LiNbO3-type MgTiO3 was studied in SevenNet-0+D3(BJ) (machine-learned potential), where its conventional cell volume (hexagonal axes, 30 atoms) equals 308.7 Å³.
Cs5ScO2I4 in P-1 was studied in r2SCAN, where its conventional cell volume (36 atoms) equals 1638 Å³.